Compound, Symmetry, Case, Method, Remark, Result
zinc-blende SiGe, F-43m, "C on Si's site next to a vacancy of Ge, an ordered alloy", r²SCAN, C_Si–v_Ge(0) can rearrange into a lower defect; C_Si–v_Ge(-1) can rearrange into a lower defect, trap level E_t − E_v (0/-) 0.26 eV
Sr2InTaO6, C2/m, In on Sr's site, r²SCAN with HSE06 band edges, -, trap level E_t − E_v (+/-) 3.37 eV; trap depth E_c − E_t (+/-) 2.36 eV; trap level E_t − E_v (-/3-) 5.16 eV; trap depth E_c − E_t (-/3-) 0.56 eV
beta-Ga2O3, C2/m, Sn on Ga's site next to a vacancy of Ga, r²SCAN, Sn_Ga–v_Ga(+2) can rearrange into a lower defect; the host may rearrange around Sn_Ga–v_Ga(+2); Sn_Ga–v_Ga can rearrange into a lower defect, trap level E_t − E_v (2+/0) 0.33 eV
AlTaO4, No. 12, "F replacing O, Wyckoff 4i, at 0.14 0 0.03 in direct coordinates", HSE, -, trap level E_t − E_v (+/0) 4.80 eV; trap depth E_c − E_t (+/0) 0.94 eV
Sr2ZnP2, No. 72, C replacing P, r²SCAN+rVV10 with HSE06 band edges, -, trap level E_t − E_v (2+/0) 0.08 eV; trap depth E_c − E_t (2+/0) 1.32 eV; trap level E_t − E_v (0/-) 0.80 eV; trap depth E_c − E_t (0/-) 0.60 eV
BN, No. 216, complex of S replacing N and a missing N atom, HSE, S_N–v_N can rearrange into a lower defect, trap level E_t − E_v (2+/+) 3.29 eV; trap depth E_c − E_t (2+/+) 2.50 eV
monoclinic ZrO2, No. 14, complex of F replacing O and Ga replacing Zr, HSE, the host may rearrange around F_O–Ga_Zr(+2), trap level E_t − E_v (2+/+) 0.26 eV; trap depth E_c − E_t (2+/+) 4.95 eV
cubic Zn2Ti3O8, -, Al replacing Zn, HSE, further charges may be stable, trap level E_t − E_v (+/0) 4.00 eV; trap depth E_c − E_t (+/0) 0.42 eV